Task: estimate the r²SCAN result for Sr$_2$ZnUO$_6$ [#14].
Answer: heat capacity at constant volume (50 K) 46 J/(mol K), heat capacity at constant volume (100 K) 110 J/(mol K), heat capacity at constant volume (200 K) 180 J/(mol K), heat capacity at constant volume (298 K) 210 J/(mol K), heat capacity at constant volume (600 K) 238 J/(mol K) and heat capacity at constant volume (1000 K) 245 J/(mol K)

Task: estimate the PET-OMat, harmonic, at constant volume, on a structure that the potential relaxed and DFT didn't result for InRhVO$_6$ [#59].
Answer: lattice specific heat C$_v$ at 298 K (harmonic phonons, ML potential) 167.4 J/(mol K)

Q: What does r²SCAN give for Rh$_5$CuIn$_4$ [#123]?
A: The energy above the convex hull is 24 meV per atom, the E$_{coh}$ is 4.47 eV per atom, the D(E$_F$) is 0.39 per eV per atom, the unrenormalised electronic heat capacity coefficient is 9.3 mJ/(mol K²) and the density is 10.97 g/cc.

Task: estimate the r²SCAN result for Pd4Te3Se2 [C2/m].
Answer: energy above the convex hull 75 meV per atom, E$_{coh}$ 3.43 eV per atom, D(E$_F$) 0.42 per eV per atom, unrenormalised electronic heat capacity coefficient 8.91 mJ/(mol K²), density 8.28 g/cc and formation energy with SOC -0.287 eV per atom

Task: estimate the a learned potential, harmonic, on a structure that the potential relaxed and DFT didn't result for Ga$_2$TiO$_5$ [#15].
Answer: first phononic band gap edge ratio from a machine-learned interatomic potential (upper/lower, 1 when there is no gap) 1, ZPE (MLIP) 72.8 meV per atom and vibrational contribution to the entropy at T = 298 K (ML potential) 136.8 J/(mol K)

Task: estimate the PBEsol result for BeGePAs [#24].
Answer: minimum optical phonon frequency ω$_{min}$ at the Γ point (imaginary modes negative) 111.6 cm^-1, average linear CTE at 300 K 4.949 ppm/°C, Grüneisen parameter at 300 K 0.661, heat capacity C$_p$ at 300 K 82.36 J/(mol K) and entropy S at T = 298.15 K 93.40 J/(mol K)

Q: What does PBEsol+DMFT give for RhPd$_3$ [#59]?
A: The γ$_{el}$ is 32.108 mJ/(mol K²).

Q: What does r²SCAN give for Y$_2$Ag$_2$Al$_3$ [#63]?
A: The energy above the convex hull is 90 meV per atom, the E$_{coh}$ is 3.92 eV per atom, the D(E$_F$) is 0.61 per eV per atom, the unrenormalised electronic heat capacity coefficient is 10.15 mJ/(mol K²) and the density is 5.30 g/cc.

Q: What does PBEsol+DMFT give for a slab cut parallel to the (010) plane of TaIr$_2$ (around 12 angstroms thick, outermost iridium swapped out for rhodium)?
A: The γ$_{el}$ is 4.023 mJ/(mol K²).

Task: estimate the r²SCAN result for Zr$_8$ON$_2$ [#12].
Answer: energy above the convex hull 10 meV per atom, E$_{coh}$ 6.57 eV per atom, D(E$_F$) 0.58 per eV per atom, unrenormalised electronic heat capacity coefficient 15.1 mJ/(mol K²) and density 6.66 g/cc

Q: What does PBEsol+DMFT give for HfTa$_2$TiO$_8$ [#10] (remark: doubtful: differences from other cells or methods may come from unequal k-meshes, smearings or other settings)?
A: The γ$_{el}$ is 38.71 mJ/(mol K²).

Task: estimate the PBEsol+DMFT result for Ni$_4$Ga$_3$Ge [#123].
Answer: γ$_{el}$ 8.752 mJ/(mol K²)

Task: estimate the r²SCAN result for Au$_6$Zn$_8$Ga [#148].
Answer: energy above the convex hull 7 meV per atom, E$_{coh}$ 2.55 eV per atom, D(E$_F$) 0.26 per eV per atom, unrenormalised electronic heat capacity coefficient 9.2 mJ/(mol K²), density 11.39 g/cc and formation energy with SOC -0.222 eV per atom

Q: What does r²SCAN give for Cu$_5$O$_2$(PO$_4$)$_2$ [#2]?
A: The heat capacity at constant volume (50 K) is 54 J/(mol K), the heat capacity at constant volume (100 K) is 131 J/(mol K), the heat capacity at constant volume (200 K) is 236 J/(mol K), the heat capacity at constant volume (298 K) is 298 J/(mol K), the heat capacity at constant volume (600 K) is 377 J/(mol K) and the heat capacity at constant volume (1000 K) is 405 J/(mol K).

Task: estimate the r²SCAN result for CuGeAsS [#160].
Answer: vibrational contribution to the entropy at 50 K 14.4 J/(mol K), vibrational contribution to the entropy at 100 K 43.2 J/(mol K), vibrational contribution to the entropy at 200 K 92.4 J/(mol K), vibrational contribution to the entropy at 298 K 127.6 J/(mol K), vibrational contribution to the entropy at 600 K 194.4 J/(mol K) and vibrational contribution to the entropy at 1000 K 244.4 J/(mol K)

Task: estimate the r²SCAN result for BaRh$_2$Zn [#59].
Answer: energy above the convex hull 50 meV per atom, E$_{coh}$ 3.90 eV per atom, D(E$_F$) 0.83 per eV per atom, unrenormalised electronic heat capacity coefficient 7.80 mJ/(mol K²) and density 7.15 g/cc

Q: What does r²SCAN give for ScIrSb [#62]?
A: The energy above the convex hull is 87 meV per atom, the E$_{coh}$ is 5.45 eV per atom, the D(E$_F$) is 0.42 per eV per atom, the unrenormalised electronic heat capacity coefficient is 2.94 mJ/(mol K²), the density is 10.24 g/cc and the formation energy with SOC is -0.871 eV per atom.

Task: estimate the r2SCAN+rVV10 result for amorphous 43.9Al$_2$O$_3$–24.5MgO–20.1GeO$_2$–11.5SiO$_2$ (mol%) (remark: a learned potential made the glass).
Answer: vibrational entropy at 300 K 1.73 k_B per atom and zero-point energy per atom 88.1 meV per atom

Task: estimate the r2SCAN+U result for Cs2Ni3CoF12 [C2/m].
Answer: D(E$_F$) 0.02 per eV per atom, unrenormalised electronic heat capacity coefficient 1.1 mJ/(mol K²) and density 4.54 g/cc

Q: What does r²SCAN give for Sr$_5$SnSi$_2$ [#140]?
A: The energy above the convex hull is 0.0 meV per atom, the E$_{coh}$ is 3.32 eV per atom, the D(E$_F$) is 0.15 per eV per atom, the unrenormalised electronic heat capacity coefficient is 2.88 mJ/(mol K²), the density is 3.73 g/cc and the formation energy with SOC is -0.622 eV per atom.

Task: estimate the r2SCAN+rVV10 result for Ag$_2$HgGeTe$_3$Se [#8].
Answer: heat capacity at constant volume (50 K) 105.6 J/(mol K), heat capacity at constant volume (100 K) 159.2 J/(mol K), heat capacity at constant volume (200 K) 187.2 J/(mol K), heat capacity at constant volume (298 K) 193.6 J/(mol K), heat capacity at constant volume (600 K) 198.4 J/(mol K) and heat capacity at constant volume (1000 K) 199.2 J/(mol K)

Q: What does PBEsol+DMFT give for NbSe [#194]?
A: The γ$_{el}$ is 4.542 mJ/(mol K²).

Q: What does PBEsol+DMFT give for WNbC$_2$ [#38] (cell parameters taken from WMoC$_2$)?
A: The γ$_{el}$ is 6.628 mJ/(mol K²).

Task: estimate the PBEsol+DMFT result for MoSn3S7Te [P3m1].
Answer: γ$_{el}$ 9.84 mJ/(mol K²)